Simulation summary

Calculations on MnV2S6 (C2/m) with r2SCAN+rVV10 yield an energy above hull of 22 meV/atom, a cohesive energy of 4.49 eV/atom, a states at Fermi level of 0.15 per eV per atom, an unenhanced Sommerfeld coefficient of 3.15 mJ/(mol K²) and a density of 3.53 g/cm³.

Calculations on Y3Rh7Zn2 (R-3m) with r2SCAN meta-GGA yield an energy above hull of 10 meV/atom, a cohesive energy of 5.13 eV/atom, a states at Fermi level of 0.62 per eV per atom, an unenhanced Sommerfeld coefficient of 17.5 mJ/(mol K²) and a density of 9.10 g/cm³.

Calculations on MoW2Ta3 (No. 65) with r2SCAN meta-GGA yield an energy above hull of 11 meV/atom, a cohesive energy of 7.70 eV/atom, a states at Fermi level of 0.72 per eV per atom, an unenhanced Sommerfeld coefficient of 10.26 mJ/(mol K²), a density of 16.65 g/cm³ and a formation energy with spin-orbit coupling of -0.133 eV/atom.

With r2SCAN+rVV10, we obtain for SrCoP (P4/nmm) an energy above hull of 79 meV/atom, a cohesive energy of 4.30 eV/atom, a states at Fermi level of 0.41 per eV per atom, an unenhanced Sommerfeld coefficient of 2.88 mJ/(mol K²) and a density of 4.54 g/cm³.

With r2SCAN meta-GGA, we obtain for L12 Pt3Co an energy above hull of 0.0 meV/atom, a cohesive energy of 5.58 eV/atom, a states at Fermi level of 0.79 per eV per atom, an unenhanced Sommerfeld coefficient of 7.48 mJ/(mol K²), a density of 18.44 g/cm³ and a formation energy with spin-orbit coupling of -0.119 eV/atom.

With r2SCAN meta-GGA, we obtain for IrCuAgO4 (No. 74) an energy above hull of 67 meV/atom, a cohesive energy of 4.24 eV/atom, a states at Fermi level of 0.40 per eV per atom, an unenhanced Sommerfeld coefficient of 6.65 mJ/(mol K²), a density of 8.28 g/cm³ and a formation energy with spin-orbit coupling of -0.649 eV/atom.

With r2SCAN+rVV10, we obtain for Pd2PtTe6 (C2/m) an energy above hull of 53 meV/atom, a cohesive energy of 3.66 eV/atom, a states at Fermi level of 0.37 per eV per atom, an unenhanced Sommerfeld coefficient of 7.83 mJ/(mol K²), a density of 8.12 g/cm³ and a formation energy with spin-orbit coupling of -0.316 eV/atom.

With r2SCAN meta-GGA, we obtain for In4RhBa (No. 63) an energy above hull of 50 meV/atom, a cohesive energy of 3.35 eV/atom, a states at Fermi level of 0.46 per eV per atom, an unenhanced Sommerfeld coefficient of 6.54 mJ/(mol K²) and a density of 7.52 g/cm³.

Calculations on CuAg2SiS4 (No. 82) with r2SCAN meta-GGA yield an energy above hull of 17 meV/atom, a cohesive energy of 3.69 eV/atom, a states at Fermi level of 0.65 per eV per atom, an unenhanced Sommerfeld coefficient of 12.32 mJ/(mol K²) and a density of 4.49 g/cm³.

Calculations on SnCuThH (No. 164) with r2SCAN meta-GGA yield an energy above hull of 0.0 meV/atom, a cohesive energy of 4.41 eV/atom, a states at Fermi level of 0.06 per eV per atom, an unenhanced Sommerfeld coefficient of 0.56 mJ/(mol K²), a density of 9.54 g/cm³ and a formation energy with spin-orbit coupling of -0.550 eV/atom.

Calculations on GaIn2Au6 (No. 164) with r2SCAN meta-GGA yield an energy above hull of 75 meV/atom, a cohesive energy of 3.23 eV/atom, a states at Fermi level of 0.33 per eV per atom, an unenhanced Sommerfeld coefficient of 7.02 mJ/(mol K²), a density of 12.9 g/cm³ and a formation energy with spin-orbit coupling of -0.108 eV/atom.

Calculations on CaPd5 (P6/mmm) with r2SCAN meta-GGA yield an energy above hull of 8 meV/atom, a cohesive energy of 4.14 eV/atom, a states at Fermi level of 0.89 per eV per atom, an unenhanced Sommerfeld coefficient of 12.54 mJ/(mol K²) and a density of 8.85 g/cm³.